tetragonal Ga₂AsP(112) [zincblende (110)]/γ-Bi₂MoO₆(100) heterostructure; r²SCAN+rVV10 with HSE06 band edges; valence offset (film less substrate): 2.59 eV; conduction offset (film less substrate): 1.31 eV